Q: What does DFT (r2SCAN) give for vaterite-type GdBO3 (space group #15) (at T = 300 K)?
A: The cubic forces at classical thermal displacements percent of harmonic is 12, the four phonon percent of heat carrying phonons scattering is 4 and the tunnelling percent of conductivity is 5.

Q: What does r2SCAN+rVV10 give for intermetallic BaCaMgBi2 (space group #36) (at T = 600 K)?
A: The cubic forces at classical thermal displacements percent of harmonic is 27, the four phonon percent of heat carrying phonons scattering is 18 and the tunnelling percent of conductivity is 11.

Task: estimate the DFT (r2SCAN) result for full-Heusler MnCo2Ge (at T = 300 K).
Answer: cubic forces at classical thermal displacements percent of harmonic 14, four phonon percent of heat carrying phonons scattering 13 and tunnelling percent of conductivity 1

Task: estimate the r2SCAN+rVV10 result for CoTeSe2 (space group #11) (at T = 300 K).
Answer: cubic forces at classical thermal displacements percent of harmonic 22, four phonon percent of heat carrying phonons scattering 13 and tunnelling percent of conductivity 7

Q: What does DFT (r2SCAN) give for chalcopyrite MgSiP2 (space group #122) (at T = 300 K)?
A: The cubic forces at classical thermal displacements percent of harmonic is 17, the four phonon percent of heat carrying phonons scattering is 7 and the tunnelling percent of conductivity is 1.

Q: What does DFT (r2SCAN) give for La8O8Te3Se (space group P4/mmm) (at 600 K)?
A: The cubic forces at classical thermal displacements percent of harmonic is 20 and the four phonon percent of heat carrying phonons scattering is 18.

Q: What does r2SCAN+U give for the manganese gallium molybdenum oxide MnGaMoO6 (space group #102) (at T = 300 K)?
A: The cubic forces at classical thermal displacements percent of harmonic is 13, the four phonon percent of heat carrying phonons scattering is 3 and the tunnelling percent of conductivity is 3.

Task: estimate the r2SCAN+rVV10 result for ErCsSiS4 (space group #19) (at T = 300 K).
Answer: cubic forces at classical thermal displacements percent of harmonic 17, four phonon percent of heat carrying phonons scattering 11 and tunnelling percent of conductivity 11